Simulation summary

Calculations on tetragonal Na3PaF8(001) with a tetragonal HfSiS(001) overlayer with r2SCAN+rVV10 (remark: this method failed a lab check: work of separation) yield a work of separation of 0.23 J/m².

Calculations on Fm-3m LaN(100) on Pnnm FeAs2(101) with r2SCAN+rVV10 yield a work of separation of 1.34 J/m², a shortest distance across of 1.80 Å and an interface dipole of -2.18 eV.

With r2SCAN+rVV10, we obtain for tetragonal ZnGa2S4(100) with a rosiaite-type PbSb2O6(10-12) overlayer a work of separation of 0.779 J/m², a shortest distance across of 1.88 Å and an interface dipole of -0.693 eV.

Calculations on tetragonal Si3Ge(112) [diamond structure (110)] with a monoclinic Ba3P14(10-1) overlayer with r2SCAN+rVV10 yield a work of separation of 0.619 J/m², a shortest distance across of 2.26 Å and an interface dipole of -1.24 eV.

With r2SCAN+rVV10, we obtain for tetragonal CuAlS2(101) with a hexagonal Hf(10-11) overlayer (remark: this method failed a lab check: work of separation) a work of separation of 2.46 J/m².

With r2SCAN+rVV10, we obtain for tetragonal SnO2(100) with a hexagonal AcCl3(11-20) overlayer a work of separation of 0.671 J/m², a shortest distance across of 2.47 Å and an interface dipole of -0.343 eV.

Calculations on monoclinic LaTaO4(100) with a cubic MgSe(100) overlayer with r2SCAN+rVV10 yield a work of separation of 1.06 J/m², a shortest distance across of 2.03 Å and an interface dipole of 1.41 eV.

With r2SCAN+rVV10, we obtain for Fm-3m DyH2(110) on Cm InGa3N4(010) [wurtzite (11-20)] (remark: this method failed a lab check: work of separation) a work of separation of 1.85 J/m².

With r2SCAN+rVV10, we obtain for rhombohedral NiCl2(0001) with a D03 Fe3Si(111) overlayer (remark: this method failed a lab check: work of separation) a work of separation of 0.876 J/m².

With r2SCAN+rVV10, we obtain for tetragonal RbN3(100) with a monoclinic HgCdO2(100) overlayer a work of separation of 0.48 J/m², a shortest distance across of 2.43 Å and an interface dipole of 0.50 eV.

Calculations on Cu(001) on top of Hf-terminated SrHfO3(101) with r2SCAN+rVV10 (remark: this method failed a lab check: a work of adhesion's change between two substrates) yield a work of separation of 1.37 J/m², a work of adhesion (at most twice the metal's surface energy) of 1.37 J/m² and a contact angle of 109 degrees.

Calculations on P21/c La2SiO5(010) on Pa-3 MgSe2(100) with r2SCAN+rVV10 yield a work of separation of 0.70 J/m², a shortest distance across of 1.95 Å and an interface dipole of -0.98 eV.

Calculations on fluorite CaF2(111) with a trigonal AgScSe2(10-10) overlayer with r2SCAN+rVV10 yield a work of separation of 0.69 J/m², a shortest distance across of 2.01 Å and an interface dipole of 1.44 eV.

Calculations on hexagonal Na3Sb(0001) with a tetragonal TaO2(110) overlayer with r2SCAN+rVV10 (remark: this method failed a lab check: work of separation) yield a work of separation of 0.966 J/m².

Calculations on cubic Cu3TaS4(110) with a cubic BaF2(110) overlayer with r2SCAN+rVV10 yield a work of separation of 0.605 J/m², a shortest distance across of 1.88 Å and an interface dipole of -1.20 eV.

Calculations on cubic SrZrO3(100) with an orthorhombic SrSnO3(010) overlayer with r2SCAN+rVV10 yield a work of separation of 3.20 J/m², a shortest distance across of 2.02 Å and an interface dipole of 1.65 eV.

Calculations on cubic BaO(100) with a hexagonal WSe2(0001) overlayer with r2SCAN+rVV10 yield a work of separation of 0.422 J/m², a shortest distance across of 3.55 Å and an interface dipole of 0.751 eV.

With r2SCAN+rVV10, we obtain for Pnma GeS(100) on Ibam SiSe2(100) a work of separation of 0.169 J/m², a shortest distance across of 3.36 Å and an interface dipole of 0.111 eV.

With r2SCAN+rVV10, we obtain for tetragonal AlInAs2(112) [zincblende (110)] with a body-centered tetragonal In(101) overlayer (remark: this method failed a lab check: work of separation) a work of separation of 0.72 J/m².

Calculations on trigonal Se(10-10) with a cubic ZrIr3(111) overlayer with r2SCAN+rVV10 (remark: this method failed a lab check: work of separation) yield a work of separation of 2.94 J/m².

Calculations on hexagonal MoSe2(0001) with a hexagonal MoS2(0001) overlayer, coincidence cell 2 with r2SCAN+rVV10 yield a work of separation of 0.310 J/m², a shortest distance across of 3.43 Å and an interface dipole of 0.104 eV.

With r2SCAN+rVV10, we obtain for cubic TiN(100) with an α-Ti3SiC2(10-12) overlayer a work of separation of 2.08 J/m², a shortest distance across of 1.89 Å and a contact potential of 1.87 eV.

Calculations on hexagonal WSe2(0001) with a tetragonal CuInSe2(101) overlayer with r2SCAN+rVV10 yield a work of separation of 0.220 J/m², a shortest distance across of 3.41 Å and an interface dipole of 0.0459 eV.

With r2SCAN+rVV10, we obtain for orthorhombic Tl2BeF4(001) with a cubic TiN(100) overlayer (remark: this method failed a lab check: work of separation) a work of separation of 0.606 J/m².

With r2SCAN+rVV10, we obtain for monoclinic ZnSiO3(110) with a monoclinic ScTaO4(010) overlayer a work of separation of 1.10 J/m², a shortest distance across of 1.93 Å and an interface dipole of -0.91 eV.

With r2SCAN+rVV10, we obtain for F-43m ZnS(110) on R3m GeTe(11-20) a work of separation of 0.26 J/m², a shortest distance across of 2.70 Å and an interface dipole of 0.30 eV.

Calculations on cubic BaSnO3(100) with an orthorhombic Ca2Si(100) overlayer with r2SCAN+rVV10 yield a work of separation of 2.91 J/m², a shortest distance across of 2.35 Å and an interface dipole of -0.995 eV.

Calculations on Pm-3m TiIr3(110) on P63/mmc AlTi4N3(0001) with r2SCAN+rVV10 yield a work of separation of 5.92 J/m², a shortest distance across of 2.36 Å and a contact potential of -0.112 eV.

With r2SCAN+rVV10, we obtain for Fd-3m PrPt2(100) on Pm-3m ScAl3(100) a work of separation of 3.29 J/m², a shortest distance across of 2.43 Å and a contact potential of -0.16 eV.

With r2SCAN+rVV10, we obtain for bcc W(110) with a monoclinic TiO(201) overlayer, coincidence cell 3 a work of separation of 3.61 J/m², a shortest distance across of 2.13 Å and a contact potential of -2.11 eV.

With r2SCAN+rVV10, we obtain for P63/mcm Ti5Si3(10-10) on Fd-3m NdMg2(110) a work of separation of 2.52 J/m², a shortest distance across of 2.66 Å and a contact potential of 0.44 eV.

Calculations on trigonal La2O2Se(0001) with a tetragonal ZnP2(001) overlayer with r2SCAN+rVV10 yield a work of separation of 0.837 J/m², a shortest distance across of 1.97 Å and an interface dipole of 1.26 eV.